In the lab, Cs (Im-3m) shows a cohesive energy of 76.5 kJ/mol (bcc) and a density of 1.9 g/cm³.
Q: What does r2SCAN give for Cs (Im-3m)?
A: The E above hull is 0.0 meV per atom, the atomization energy per atom is 0.68 eV atom⁻¹ and the density ρ is 1.79 g/cc.

Q: What does r2SCAN give for AgBiCr2O8 (P-3m1)?
A: The E above hull is 53 meV per atom, the atomization energy per atom is 4.39 eV atom⁻¹, the density ρ is 4.77 g/cc and the ΔE_f with SOC is -1.435 eV atom⁻¹.

Q: What does r2SCAN give for K2NdP5O15 (Cc) (remark: 4f levels left out)?
A: The E above hull is 5 meV per atom and the density ρ is 3.16 g/cc.

Task: estimate the r2SCAN+U result for U2O(PO4)2 (Cmce).
Answer: E above hull 0.0 meV per atom and density ρ 5.51 g/cc